DFT results

* epsilon-Ag3Sn (space group Pmmn): MACE-MPA-0 (machine-learned potential) volume of the conventional unit cell (Z = 2) 155.8 Å³
* tetragonal V3Cr5 (space group P4/mmm): AM05 volume of the conventional unit cell 93.89 Å³, number of atoms in the cell 8, volume per atom 11.74 Å³